1. cuprite dicopper oxide: PBE+D3 unit cell volume 77.40 Å³, number of formula units Z 2
2. TlMnF6 [P-1]: r2SCAN+U unit cell volume 111.5 Å³, number of formula units Z 1
3. alpha-Sr2CrO4 [I4/mmm]: r2SCAN unit-cell volume 180.0 Å³, number of atoms in the cell 14
4. Sc5Y2N7 [R-3m, No. 166]: LDA conventional cell volume (hexagonal axes, 42 atoms) 494.5 Å³, volume per atom 11.77 Å³
5. VLiSi2O6 pyroxene: CHGNet 0.3.0 (machine-learned potential) conventional cell volume (Z = 4) 435.3 Å³
6. theta-aluminium oxide: MACE-MPA-0 (machine-learned potential) unit cell volume (20 atoms) 193.1 Å³
7. CoPd2Ni4 [R3m]: r2SCAN unit cell volume (hexagonal axes, 21 atoms) 254.1 Å³
8. SnZn2GeAs4 [Aem2, No. 39]: PET-OMat-S (machine-learned potential) unit cell volume 801.7 Å³, number of formula units Z 4, volume per atom 25.05 Å³
9. rock-salt cadmium(II) sulfide [Fm-3m, No. 225]: PBEsol unit cell volume 156.7 Å³, number of atoms in the cell 8
10. V2Be2O7 [P-1, No. 2]: r2SCAN+rVV10 unit cell volume (11 atoms) 109.9 Å³, volume per atom 9.990 Å³
11. RhSr3C3P2N [Pm, No. 6]: PET-OMat-S (machine-learned potential) cell volume (Z = 2) 438.1 Å³, volume per atom 21.90 Å³
12. NbTaBaF6 [P312, No. 149]: r2SCAN unit cell volume (9 atoms) 135.3 Å³